{"formula": "monoclinic MoVO2", "sg": "Pc", "xc": "HSE06", "maximum absolute site-projected moment within Mo spheres [μB]": 1.74, "maximum absolute site-projected moment within V spheres [μB]": 1.53}
{"formula": "hexagonal ReTiSi", "sg": "P-62m", "xc": "r2SCAN", "unscreened Drude plasma energy [eV]": 2.28, "minimum unscreened plasma energy over polarizations [eV]": 1.70, "energy of the lowest plasmon mode [eV]": 22.63, "percentage of solar radiation absorbed by an opaque slab [%]": 46, "luminous transmittance of a 10 nm thick film [%]": 12, "hyperbolic bandwidth [eV]": 0.00}
{"formula": "orthorhombic MnMg3O4", "sg": "Cmmm", "xc": "r2SCAN", "remark": "not the ground state; doubtful", "reciprocal of the direction-averaged inverse hole effective mass [m₀]": 1.884}
{"formula": "monoclinic Pt8CrV2", "sg": "C2/m", "xc": "r2SCAN", "principal component of the electric field gradient at the vanadium site [×10²¹ V/m²]": -0.57, "absolute value of the nuclear quadrupole coupling constant of vanadium [MHz]": 0.718, "highest V NQR frequency [MHz]": 0.152, "principal component of the electric field gradient at the chromium site [×10²¹ V/m²]": -0.65, "(V_xx − V_yy)/V_zz at the Cr site": 0.82}
{"formula": "Hf2Ru5B2Sb", "sg": "P4/mbm", "xc": "r2SCAN", "average interband ε₂ between 800 and 2500 nm": 13}
{"formula": "cubic TlMg31Ge16", "sg": "I-43m", "xc": "r2SCAN", "shear modulus of elasticity [GPa]": 42, "Young modulus [GPa]": 100}
{"formula": "tetragonal RbCs4Br5", "sg": "I4/mmm", "xc": "r²SCAN+rVV10", "valence-band hole effective mass within the ab plane [m₀]": 3.8, "c-axis hole effective mass [m₀]": 4.8}
{"formula": "orthorhombic RuBrF3", "sg": "Cmmm", "xc": "r²SCAN+rVV10", "average QTAIM atomic volume of Ru [Å3]": 11.9, "average QTAIM atomic volume of Br [Å3]": 25.8, "average QTAIM atomic volume of F [Å3]": 14.8}
{"formula": "rhombohedral Mo2Ba3O9", "sg": "R-3c", "xc": "HSE06", "static dielectric constant ε_0": 19.6}
{"formula": "tetragonal CoNi3V4", "sg": "P4/mmm", "xc": "optPBE-vdW", "mean density of states in a window of roughly ±0.2 eV centred on E_F [states/eV per atom]": 1.460}
{"formula": "monoclinic Nb2Ca4O9", "sg": "P21/c", "case": "self-trapped electron polaron", "xc": "r2SCAN", "E_ST [eV]": 0.40, "level position below the CBM [eV]": 1.21, "lattice distortion energy [eV]": 0.81, "hopping energy barrier E_hop [eV]": 0.06}
{"formula": "hexagonal barium zirconium sulfide (BaZrS3)", "sg": "P63/mmc", "xc": "r²SCAN+rVV10 shifted to the HSE06 gap", "calculated absorption onset relative to the band gap [eV]": 0.06, "direct optical absorption onset E_onset at 10 μm⁻¹ [eV]": 1.71, "η_max of an ideal 0.5 μm thick solar cell (direct transitions only) [%]": 18.9}
{"formula": "cubic WMgEuSrO6", "sg": "F-43m", "xc": "r2SCAN", "electron effective mass for density of states calculations [m₀]": 5.2, "300 K effective density of conduction-band states N_C [cm⁻³]": 3e+20, "energy distance to the next-lowest conduction band with the same spin orientation [eV]": 0.00, "energy offset to the CBM of the other spin channel [eV]": 0.01, "m_h* [m₀]": 18, "m*_DOS,h [m₀]": 25}
{"formula": "cubic RuFr2Br6", "sg": "Fm-3m", "xc": "r²SCAN+rVV10", "electron effective mass [m₀]": 9.10}
{"formula": "K2AgAs3Se6", "sg": "P21/c", "case": "Sn on As's site, site 4e at 0.39 0.17 0.51", "xc": "r²SCAN+rVV10 with HSE06 band edges", "zero-phonon line (ZPL) for electron capture at q = 0 [eV]": 1.43, "relaxation energy E_rel (electron capture, initial charge 0) [eV]": 0.27, "avg. phonon energy (e⁻ capture at q = 0) [meV]": 18, "lower bound on the electron–phonon coupling strength (Huang–Rhys S) for electron capture at defect charge 0": 15.1, "classical ΔE_b for nonradiative electron capture at charge 0 [eV]": 1.28, "emission peak energy for radiative electron capture in charge state 0 [eV]": 1.17}
{"formula": "rhombohedral OsMg3O6", "sg": "R-3", "case": "(10-11)-oriented surface", "xc": "r2SCAN", "γ_surf [J m-2]": 1.20}
{"formula": "Nb6PdGa", "sg": "Pm-3", "xc": "r2SCAN", "J_s [T]": 0.14, "spin polarization at the Fermi level [%]": 16}
{"formula": "trigonal InSiS", "sg": "P-3m1", "xc": "r²SCAN+rVV10", "E_form [eV/atom]": -0.46}
{"formula": "monoclinic Ga16NiSr7Te16Se16", "sg": "P2", "xc": "HSEsol", "mean atomic volume [Å³ per atom]": 28.9}
{"formula": "cinnabar (mercury sulfide)", "sg": "P3221", "case": "(11-20)-oriented surface, Hg-terminated, with 2 S and 2 Hg beneath, from the bulk band edges", "xc": "HSE06", "surface ionization energy [eV]": 6.32, "experiment": "HgS (phase not stated): surface ionisation energy 5.9 eV (photoelectric threshold)"}
{"formula": "cubic carbon (C)", "sg": "Fd-3m", "case": "Bi_C defect", "xc": "r²SCAN with HSE06 band edges", "E_ZPL (hole capture, initial charge 0) [eV]": 4.39, "relaxation energy E_rel (hole capture, initial charge 0) [eV]": 0.21, "average phonon energy for hole capture in charge state 0 [meV]": 135, "PL band maximum ħω_max for radiative capture of a VBM hole in charge state 0 [eV]": 4.18}
{"formula": "orthorhombic Al6VTa", "sg": "Cmmm", "case": "under biaxial strain of +2% in the (010) plane", "xc": "r2SCAN", "calculated VBM–CBM gap [eV]": 0.00}
{"formula": "orthorhombic MoPa2PbO8", "sg": "Cmmm", "xc": "r²SCAN shifted to the HSE06 gap", "calculated absorption onset relative to the band gap [eV]": 0.11, "direct optical absorption onset E_onset at 10 μm⁻¹ [eV]": 3.04, "direct absorption coefficient at 589 nm [per μm]": 0.51, "η_max of an ideal 0.5 μm thick solar cell (direct transitions only) [%]": 9.8}
{"formula": "CaAl2Te4", "case": "(100) film, about 12 Å thick (on the ordered crystal's own axes), with Se for the outermost Te", "xc": "HSE06", "calculated smallest direct gap [eV]": 2.610}